Compound  Space group  Method  Theoretical onset above band gap [eV]  Onset of direct absorption at 10 per μm [eV]  Direct absorption at 589 nm [per μm]  Efficiency of an ideal solar cell 0.5 μm thick by direct absorption [%]
monoclinic FrNbS4  #15  r2SCAN+rVV10 shifted to the HSE06 gap  0.07  2.07  12  27.0
NpS2Br2  C2/m  r2SCAN+rVV10 shifted to the HSE06 gap  0.07  2.38  0.78  19.9
ZnInON  Pca21  r2SCAN shifted to the HSE06 gap  0.02  2.20  9.4  32.9
tetragonal Zn2SnS4  #111  r2SCAN shifted to the HSE06 gap  0.12  3.50  0.00  14.3